1. SnSi$_3$GeO$_9$ (space group C2): MACE-MPA-0 (machine-learned potential) v$_t$ (polycrystal) 2.912 km s⁻¹, Debye temperature from elastic constants 423.5 K
2. Zn$_3$Al$_3$Si$_2$TaO$_{14}$ (space group P321): PBEsol (remark: doubtful) harmonic average of the effective mass of holes over crystal directions 6.452 mₑ